Computed values

| Crystal | Space group | Method | Remark | Result |
|---|---|---|---|---|
| AgBi3 | Imm2 | r2SCAN+rVV10 | - | net magnetic moment per formula unit 0.00 μB |
| CaLaCoNbO₆ | Pc | r2SCAN+U | - | magnetic moment per formula unit 0.00 μB |
| Gd₂Co₅B₂ | R3̄m | r2SCAN | - | magnetic moment per formula unit 10.93 μB |
| BeBCN3 | P63/m | r2SCAN | - | net moment per formula unit 0.00 μB |
| FeCu₁₂In₃ | P4/mmm | PBEsol | another spin order may be lower | total magnetic moment per formula unit 2.66 μB |
| NbBe₄ | I4/mmm | r2SCAN | - | total magnetic moment 0.00 μB per formula unit |
| Ra₂RuH₆ | P6₃mc | r2SCAN+rVV10 | - | magnetic moment 0.00 μB per formula unit |
| MnRhZnSn | I4̄m2 | r2SCAN | - | total spin moment per formula unit 4.11 μB |
| Ba₂GaSnTaON₂ | P4/nmm | r2SCAN | - | total spin moment 0.00 μB/formula unit |
| Ra2TiO4 | P21/c | HSE06 | - | magnetic moment 0.00 μB/formula unit |
| TlCu₂O₄ | C2/c | r2SCAN | - | magnetic moment 0.00 μB per formula unit |
| MnPt₅Fe₂ | I4/mmm | PBEsol | not the ground state | total magnetic moment 11.44 μB/formula unit |